First-principles data

Compound  Symmetry  Functional  Result
CdGe15F32  P1  r2SCAN+D4  total spin moment per formula unit 0.00 μB
HI  No. 86  r2SCAN+rVV10  net magnetic moment 0.00 μB/formula unit